{"compound": "Rb2MgClBr3", "space_group": "Immm", "method": "HSE06", "remark": "doubtful", "hole mass (harmonic mean over directions) [m_e]": 2.231}
{"compound": "triclinic PtTeCl2", "space_group": "No. 2", "system": "sheet, 2 layers", "method": "rev-vdW-DF2", "remark": "doubtful", "hole mass (harmonic mean over directions) [m_e]": 1.070}